[hybrid DFT (HSE06)] Ba2ZnGe2O7 (P-421m): net spin moment = 0.00 μB/atom
[HSE12s] WCo3AlCu (I4/mmm, no. 139) (remark: doubtful: the cell isn't fully relaxed): net spin moment = 0.92 μB/atom
[DFT (r2SCAN)] La2Co3ZnGe4 (P-4m2, no. 115): net spin moment = 0.00 μB/atom
[DFT (r2SCAN)] CoInSn2 (P4/nmm, no. 129) (remark: the magnetic order is undecided): net spin moment = 0.00 μB/atom
[PBEsol+SOC] Fe3CoMnNi (P4mm, no. 99), under biaxial strain of +0.8% in the (001) plane: net spin moment = 1.82 μB/atom
[DFT (PBEsol)] GdPd2In (Fm-3m, no. 225), under biaxial strain of +1% in the (001) plane: net spin moment = 1.79 μB/atom
[DFT (r2SCAN)] orthoferrosilite (ferrous metasilicate) (remark: in its own antiferromagnetic order): net spin moment = 0.00 μB/atom
[r2SCAN+rVV10] CoAlCrBSe6 (P3, no. 143) (remark: the magnetic order is undecided): net spin moment = 0.30 μB/atom
[DFT (r2SCAN)] La13Au2 (P-1, no. 2): net spin moment = 0.00 μB/atom
[HSE06+D3(BJ)] plutonium tribromide (PuBr3) (Cmcm, no. 63): net spin moment = 1.25 μB/atom
[DFT (r2SCAN)] V2Cr2C3 (C2/m): net spin moment = 0.00 μB/atom
[DFT (r2SCAN)] V2MnGa (Immm, no. 71): net spin moment = 0.00 μB/atom